First-principles data

hybrid DFT (HSE06) predicts that an yttrium–fluorine defect pair (Y$_{Zr}$–F$_{i}$) in m-zirconium dioxide (remark: Y_Zr–F_i(0) can rearrange into a lower defect; the host may rearrange around Y_Zr–F_i(0); Y_Zr–F_i can rearrange into a lower defect) has a metastable (-/0) defect level above the top of the valence band of 2.10 eV and a metastable (-/0) defect level below the bottom of the conduction band of 3.11 eV.
PBE0 gives fluorine on the oxygen site (F$_{O}$) in zircon-type ZrSiO$_4$ a metastable (0/+) defect level above the top of the valence band of 6.17 eV.
DFT (r2SCAN) gives Si on Y's site next to Si on Y's site in cubic Y2O3 in Ia-3 (remark: the host may rearrange around Si_Y–Si_Y(0)) a metastable (0/+) defect level above the top of the valence band of 3.61 eV and a metastable (-/0) defect level above the top of the valence band of 4.31 eV.
DFT (r2SCAN) predicts that a fluorine–magnesium defect pair (F$_{O}$–Mg$_{Al}$) in α-aluminum oxide has a metastable (2-/-) defect level above the top of the valence band of 6.71 eV.
DFT (r2SCAN) gives a vacancy of O next to interstitial H in HfO2 in Pca21 (remark: the atom fills the vacancy) a metastable (+/2+) defect level above the top of the valence band of 0.25 eV, a metastable (0/+) defect level above the top of the valence band of 4.42 eV and a metastable (-/0) defect level above the top of the valence band of 4.08 eV.
hybrid DFT (HSE06) gives a carbon–nitrogen defect pair (C$_{O}$–N$_{O}$) in β-gallium(III) oxide a metastable (-/0) defect level above the top of the valence band of 2.54 eV and a metastable (-/0) defect level below the bottom of the conduction band of 1.64 eV.
hybrid DFT (HSE06) predicts that a zinc–vacancy defect pair (Zn$_{Ga}$–V$_{As}$) in CuAu-type In$_{0.5}$Ga$_{0.5}$As (an ordered alloy) has a metastable (+/2+) defect level above the top of the valence band of 0.33 eV and a metastable (+/2+) defect level below the bottom of the conduction band of 0.30 eV.
DFT (r2SCAN) gives an oxygen–silicon divacancy (V$_{O}$–V$_{Si}$) in alpha-quartz silicon dioxide a metastable (0/+) defect level above the top of the valence band of 0.42 eV.
hybrid DFT (HSE06) predicts that As on N's site next to a vacancy of N in wurtzite GaN in P63mc has a metastable (2+/3+) defect level above the top of the valence band of 0.50 eV, a metastable (2+/3+) defect level below the bottom of the conduction band of 2.69 eV, a metastable (+/2+) defect level above the top of the valence band of 0.43 eV and a metastable (+/2+) defect level below the bottom of the conduction band of 2.77 eV.
DFT (r2SCAN) gives a nitrogen–fluorine defect pair (N$_{C}$–F$_{i}$) in 4H-silicon carbide a metastable (+/2+) defect level above the top of the valence band of 0.78 eV.
DFT (r2SCAN) predicts that a selenium–tin defect pair (Se$_{As}$–Sn$_{Ga}$) in zinc blende gallium(III) arsenide in No. 216 has a metastable (+/2+) defect level above the top of the valence band of 0.81 eV and a metastable (0/+) defect level above the top of the valence band of 0.83 eV.
DFT (r2SCAN) gives a chlorine–vacancy defect pair (Cl$_{Te}$–V$_{Te}$) in zinc blende ZnTe (remark: Cl_Te–v_Te(0) can rearrange into a lower defect; the host may rearrange around Cl_Te–v_Te(0); the host may rearrange around Cl_Te–v_Te(-1)) a metastable (-/0) defect level above the top of the valence band of 0.75 eV.
hybrid DFT (HSE06) predicts that a titanium–hydrogen defect pair (Ti$_{Hf}$–H$_{i}$) in ordered Hf$_{0.5}$Zr$_{0.5}$O$_2$ in No. 7 (an ordered alloy) has a metastable (-/0) defect level above the top of the valence band of 4.63 eV, a metastable (-/0) defect level below the bottom of the conduction band of 0.95 eV, a metastable (2-/-) defect level above the top of the valence band of 3.87 eV and a metastable (2-/-) defect level below the bottom of the conduction band of 1.71 eV.
hybrid DFT (HSE06) gives a vacancy–hydrogen defect pair (V$_{Hf}$–H$_{i}$) in zircon-type hafnium orthosilicate (remark: the host may rearrange around v_Hf–H_i(+1)) a metastable (0/+) defect level above the top of the valence band of 1.57 eV and a metastable (0/+) defect level below the bottom of the conduction band of 5.67 eV.
DFT (r2SCAN) gives an oxygen–oxygen defect pair (O$_{N}$–O$_{i}$) in β-silicon nitride in No. 176 a metastable (3-/2-) defect level above the top of the valence band of 4.21 eV.
hybrid DFT (HSE06) predicts that a fluorine–fluorine defect pair (F$_{O}$–F$_{O}$) in rock salt magnesia has a metastable (+/2+) defect level above the top of the valence band of 6.01 eV, a metastable (+/2+) defect level below the bottom of the conduction band of 0.53 eV, a metastable (0/+) defect level above the top of the valence band of 5.97 eV and a metastable (0/+) defect level below the bottom of the conduction band of 0.57 eV.
hybrid DFT (HSE06) gives chlorine on the oxygen site (Cl$_{O}$) in copper(I) oxide in No. 224 a metastable (0/+) defect level above the top of the valence band of 1.39 eV and a metastable (0/+) defect level below the bottom of the conduction band of 0.64 eV.
DFT (r2SCAN) gives an antimony–fluorine defect pair (Sb$_{Si}$–F$_{i}$) in diamond cubic silicon a metastable (+/2+) defect level above the top of the valence band of 0.49 eV.
hybrid DFT (HSE06) predicts that a beryllium–cadmium defect pair (Be$_{In}$–Cd$_{In}$) in cubic indium(III) phosphide in No. 216 (remark: the host may rearrange around Be_In–Cd_In(0)) has a metastable (-/0) defect level above the top of the valence band of 0.48 eV and a metastable (-/0) defect level below the bottom of the conduction band of 0.88 eV.
DFT (r2SCAN) predicts that Al on Zn's site next to Cl on Se's site in zinc-blende ZnSe in F-43m has a metastable (+/2+) defect level above the top of the valence band of 1.98 eV.
DFT (r2SCAN) predicts that a gallium–hydrogen defect pair (Ga$_{Cd}$–H$_{i}$) in zinc blende cadmium telluride in No. 216 has a metastable (+/2+) defect level above the top of the valence band of 0.52 eV and a metastable (0/+) defect level above the top of the valence band of 0.09 eV.
hybrid DFT (HSE06) gives Cl on S's site next to a vacancy of Zn in zinc-blende ZnS in F-43m (remark: the host may rearrange around Cl_S–v_Zn(+1)) a metastable (0/+) defect level above the top of the valence band of 0.70 eV and a metastable (0/+) defect level below the bottom of the conduction band of 2.67 eV.
DFT (r2SCAN) gives a vacancy of Be next to interstitial H in wurtzite BeO in P63mc a metastable (3-/2-) defect level above the top of the valence band of 5.74 eV.
DFT (r2SCAN) predicts that Li on Zn's site next to a vacancy of Ga in InGaZnO4 in P2/m (an ordered alloy) (remark: the host may rearrange around Li_Zn–v_Ga(-1); Li_Zn–v_Ga can rearrange into a lower defect) has a metastable (2-/-) defect level above the top of the valence band of 1.07 eV.